When Hf8Rh2O (space group C2/m) is calculated with DFT-r2SCAN, the hull distance is 51 meV atom⁻¹, the atomization energy per atom is 6.72 eV atom⁻¹, the DOS at EF is 0.82 per eV per atom, the unenhanced Sommerfeld coefficient γ is 21.3 mJ/(mol K²), the mass density is 13.26 g/cm3 and the formation energy per atom including spin-orbit coupling is -0.844 eV atom⁻¹. When Y3IrAg2 (space group Cmmm) is calculated with DFT-r2SCAN, the hull distance is 10 meV atom⁻¹, the atomization energy per atom is 4.74 eV atom⁻¹, the DOS at EF is 0.62 per eV per atom, the unenhanced Sommerfeld coefficient γ is 8.82 mJ/(mol K²), the mass density is 8.33 g/cm3 and the formation energy per atom including spin-orbit coupling is -0.532 eV atom⁻¹. We ran DFT-r2SCAN on Y3In (space group Immm) and found that its hull distance is 45 meV atom⁻¹, its atomization energy per atom is 4.02 eV atom⁻¹, its DOS at EF is 0.84 per eV per atom, its unenhanced Sommerfeld coefficient γ is 7.96 mJ/(mol K²) and its mass density is 5.30 g/cm3. When Zr6Rh7Al16 (space group Fm-3m) is calculated with DFT-r2SCAN, the hull distance is 0.0 meV atom⁻¹, the atomization energy per atom is 5.37 eV atom⁻¹, the DOS at EF is 0.49 per eV per atom, the unenhanced Sommerfeld coefficient γ is 33.3 mJ/(mol K²) and the mass density is 6.11 g/cm3.